First-principles data

Crystal & Space group & Case & Theory & Remark & Result \\
\hline
Ba₃Bi₂O & Cmcm & - & r²SCAN+rVV10 & - & bulk modulus 33 GPa \\
MgZr₂Cu₂ & P4₂/mnm & - & DFT-r2SCAN & - & elastic constant (C11) 147 GPa; elastic constant (C12) 83.3 GPa; elastic constant (C13) 82.4 GPa; elastic constant (C33) 164 GPa; elastic constant (C44) 37.3 GPa; elastic constant (C66) 60.8 GPa \\
Mg3V2O8 & R-3m & Tm on Mg's site & DFT-HSE06 & 4f levels left out & transition level above valence band (+1/0) 4.20 eV; transition level below conduction band (+1/0) 0.77 eV \\
InSb (110)/HgCdTe₂ (112) [zincblende (110)] heterostructure, fit 3 & - & - & r²SCAN+rVV10 & not checked against measurements & valence offset (film less substrate) 0.28 eV; conduction offset (film less substrate) 0.11 eV \\
ZnCoRhO₄ & Imma & - & r²SCAN+U shifted to the HSE06 gap & - & refractive index at 589 nm (along a) 2.51; refractive index at 589 nm (along b) 2.55; refractive index at 589 nm (along c) 2.55 \\
Y₂PdCuGa₄ & Amm2 & - & DFT-r2SCAN & - & nearest neighbours (Ga–Ga) 2.53 Å; nearest neighbours (Cu–Ga) 2.59 Å; nearest neighbours (Pd–Ga) 2.64 Å; nearest neighbours (Y–Pd) 2.91 Å; nearest neighbours (Y–Cu) 2.93 Å \\
TiRh₂Sn₂ & Pmmn & - & DFT-r2SCAN & - & field gradient Vzz (Ti) -3.99 ×10²¹ V/m²; field gradient's asymmetry (Ti) 0.79; quadrupole coupling size (Ti) 23.8 MHz; highest NQR line (Ti) 4.77 MHz \\
LaYIr₄Si₄ & P4/mmm & - & DFT-r2SCAN & - & states at the Fermi level per eV per atom of its element (La 5d) 0.53; states at the Fermi level per eV per atom of its element (La 4f) 0.086; states at the Fermi level per eV per atom of its element (Y 4d) 0.55; states at the Fermi level per eV per atom of its element (Ir 5d) 0.27; states at the Fermi level per eV per atom of its element (Si 3p) 0.18 \\